First-principles data

| crystal | symmetry | method | r²SCAN-calculated harmonic lattice heat capacity Cv at 298 K [J/(mol K)] |
|---|---|---|---|
| B6CLi | Immm, no. 71 | r2SCAN, harmonic, at constant volume | 89.6 |